crystal	symmetry	theory	spectral reflectance R(λ) at 450 nm [%]	spectral reflectance R(λ) at 550 nm [%]	spectral reflectance R(λ) at 633 nm [%]	spectral reflectance R(λ) at 650 nm [%]
tetragonal HfZr3Cu2	No. 123	r2SCAN meta-GGA	48	58	59	60
orthorhombic Sr2PtZn	No. 38	r2SCAN meta-GGA	43	50	49	48
cubic BaMg3Au	No. 221	r2SCAN meta-GGA	53	52	53	53
tetragonal dimanganese antimonide	No. 129	r2SCAN meta-GGA	43	46	46	46
La2Pt3ZnGe4	P-4m2	r2SCAN meta-GGA	46	47	42	43
Hf3TiCu2	P4mm	r2SCAN meta-GGA	55	55	55	55
trigonal YNi3As2	No. 164	r2SCAN meta-GGA	39	40	44	43
Mg2PtAu4	I4/mmm	r2SCAN meta-GGA	53	63	66	67